With r²SCAN, we obtain for rhombohedral InO3Tl (space group R-3, #148) a magnetic moment of 0.00 μB/formula unit.

Calculations on tetragonal InS2Tl (space group I-42d, #122) with r²SCAN yield a magnetic moment of 0.00 μB/formula unit.

Calculations on K2CoI4 (space group P21) with r2SCAN+U yield a magnetic moment of 0.00 μB/formula unit.

Calculations on orthorhombic CsCuHgS4Si (space group I212121, #24) with HSEsol yield a magnetic moment of 0.00 μB/formula unit.

With r²SCAN, we obtain for tetragonal Li3Mg2Si5 (space group P4/mmm, #123) a magnetic moment of 0.00 μB/formula unit.

Calculations on CaCO3 (space group P212121) with r²SCAN yield a magnetic moment of 0.00 μB/formula unit.

With r²SCAN, we obtain for SrYFe2O5 (space group P4/mmm) a magnetic moment of 0.00 μB/formula unit.

With r²SCAN, we obtain for orthorhombic B8OsRu3 (space group Pmm2, #25) a magnetic moment of 0.00 μB/formula unit.

Calculations on trigonal Ba3O9TiWZn (space group P3m1, #156) with r2SCANh yield a magnetic moment of 0.00 μB/formula unit.

Calculations on rhombohedral Mg2MnO6Pb (space group R3, #146) with r²SCAN (remark: another spin order may be lower) yield a magnetic moment of 3.0 μB/formula unit.

Calculations on Sr3SbBO3 (space group P63/mmc) with r²SCAN yield a magnetic moment of 0.00 μB/formula unit.

With r²SCAN, we obtain for tetragonal FeN4ReSr (space group P-42c, #112) a magnetic moment of 0.00 μB/formula unit.